Calculated properties

When L10 RhV (ε = +2% along [100], all other strain components zero) is calculated with optB88-vdW, the average DOS within approximately ±0.2 eV of the Fermi level is 1.171 states/eV per atom, the ⟨vF⟩ is 4.166 10⁵ m/s, the strain energy Es is 6.546 meV atom⁻¹ and the uniaxial normal stress (compression negative) is 7.362 GPa.
When the V-Ta compound V₂Ta₃ [R3̄m, no. 166] is calculated with LDA+SOC, the average DOS within approximately ±0.2 eV of the Fermi level is 1.514 states/eV per atom.
We ran r2SCAN+D3(BJ)-ATM+SOC on In3Te4 [R-3m] (-1.5% uniaxial strain along [1-100]) and found that its average DOS within approximately ±0.2 eV of the Fermi level is 0.201 states/eV per atom.
When B2 MnNi [Pm3̄m, no. 221] (uniaxially strained by -0.8% along [110]) is calculated with rSCAN, the average DOS within approximately ±0.2 eV of the Fermi level is 0.548 states/eV per atom, the ⟨vF⟩ is 4.120 10⁵ m/s, the spin polarisation of the electronic states near the Fermi level is -41.42 % and the largest on-site spin moment is 3.842 Bohr magnetons.
When tantalum diboride [Pmmn, no. 59] is calculated with TM, the average DOS within approximately ±0.2 eV of the Fermi level is 0.478 states/eV per atom.
We ran DFT-HSE06 on the Zr-Ta-Nb compound ZrTaNb₆ [Amm2, no. 38] ([001], [010] shear strain component = +1.2%) and found that its average DOS within approximately ±0.2 eV of the Fermi level is 1.098 states/eV per atom, its strain energy Es is 0.212 meV atom⁻¹ and its shear stress σs is 0.320 GPa.
We ran DFT-PBEsol on HgPb₄S₃Se₂ [I4mm, no. 107] and found that its average DOS within approximately ±0.2 eV of the Fermi level is 0.093 states/eV per atom.
When the Fe-Co-Mn-Ni compound Fe₂CoMn₂Ni [P4mm, no. 99] (in the Fe₂CoPt₂Ni lattice) is calculated with rVV10, the average DOS within approximately ±0.2 eV of the Fermi level is 1.653 states/eV per atom, the spin polarisation of the electronic states near the Fermi level is -36.80 % and the largest on-site spin moment is 3.149 Bohr magnetons.
When the Ta-Co compound TaCo [P4/nmm, no. 129] is calculated with DFT-r2SCAN (remark: doubtful: a missing or small moment may come from starting with too little spin, or none), the average DOS within approximately ±0.2 eV of the Fermi level is 1.229 states/eV per atom and the ⟨vF⟩ is 2.646 10⁵ m/s.
We ran HSE12s on the Sr-Ag-Cd compound SrAg₅Cd [I4̄m2, no. 119] and found that its average DOS within approximately ±0.2 eV of the Fermi level is 0.392 states/eV per atom.
We ran MS0 on the Pd-In compound PdIn₂ [I4/mcm, no. 140] (+0.8% (100) biaxial strain) and found that its average DOS within approximately ±0.2 eV of the Fermi level is 0.360 states/eV per atom.
We ran r2SCAN+rVV10 on the (112̄0) surface of hafnium zirconium titanium nitride Hf₂ZrTiN₄ [R3̄m, no. 166] (7.9 Å thick) and found that its average DOS within approximately ±0.2 eV of the Fermi level is 0.504 states/eV per atom.